Compound & Space group & Functional & Remark & Result \\
\hline
1L-BiOI on an IrO2 (110) electrode & - & r2SCAN+rVV10 with HSE06 band edges & the sheet didn't stay whole; this method failed a lab check: a barrier's change between two contacts, against spectra & barrier height ΦBp 2.027 eV \\
Bi2Pt7CaP2 & I4/mmm, no. 139 & DFT (r2SCAN) & - & P 3p electron count per atom (filled states) 3.4; centroid of the occupied P 3p PDOS (EF = 0) -5.21 eV \\
AgLaAs & P63/mmc, no. 194 & DFT (r2SCAN) & - & lowest Γ-point phonon frequency excluding acoustic modes (imaginary reported as negative) 43.95 cm⁻¹ \\
AuAg4Sc5 & P4/mmm, no. 123 & DFT (r2SCAN) & - & Sc 3d electron count per atom (filled states) 1.9; centroid of the occupied Sc 3d PDOS (EF = 0) -1.90 eV; Ag 4d electron count per atom (filled states) 9.7; centroid of the occupied Ag 4d PDOS (EF = 0) -5.35 eV; Au 5d electron count per atom (filled states) 9.6; centroid of the occupied Au 5d PDOS (EF = 0) -5.26 eV \\
Au2Ag9La3 & Immm, no. 71 & DFT (r2SCAN) & - & Au 5d electron count per atom (filled states) 9.7; centroid of the occupied Au 5d PDOS (EF = 0) -4.57 eV \\
AgCuMgSc & F-43m, no. 216 & DFT (r2SCAN) & - & reflectance trough wavelength 580 nm; dip reflectivity R_dip 46 % \\
RbSrAs & P4/nmm & r2SCAN+rVV10 shifted to the HSE06 gap & - & calculated E_onset − Eg 0.57 eV; threshold energy for direct absorption of 10 per micrometer 2.50 eV; α at 589 nm (direct transitions only) 0.98 per μm; limiting efficiency of a 0.5-micrometre-thick solar cell based on the direct absorption spectrum 13.8 % \\
Hf2Zr2CrFeAl6 & P-3m1 & DFT (r2SCAN) & - & calculated band gap 0.00 eV \\